Calculated properties

* L10 NiZn: r2SCAN density of states at the Fermi level 0.27 per eV per atom
* Mg2Cu2In in C2/m: r2SCAN density of states at the Fermi level 0.27 per eV per atom
* CrAgAl2 in P4/mmm: r2SCAN density of states at the Fermi level 0.24 per eV per atom
* IrTeSe in P3m1: r2SCAN+rVV10 density of states at the Fermi level 0.65 per eV per atom
* VMnPd3 in C2/c: r2SCAN density of states at the Fermi level 0.59 per eV per atom
* Nb2Te in C2/m: r2SCAN density of states at the Fermi level 0.51 per eV per atom
* YAu2Zn in R-3m: r2SCAN density of states at the Fermi level 0.48 per eV per atom
* RhPd15Cu4 in P4/mmm: r2SCAN density of states at the Fermi level 1.06 per eV per atom
* In2Sn in R-3m: r2SCAN density of states at the Fermi level 0.39 per eV per atom
* LaIn in Cmcm: r2SCAN density of states at the Fermi level 0.42 per eV per atom
* Ca2SnBi2 in P63/mmc: r2SCAN+rVV10 density of states at the Fermi level 0.19 per eV per atom
* ScCoSi2 in Cmcm: r2SCAN density of states at the Fermi level 0.23 per eV per atom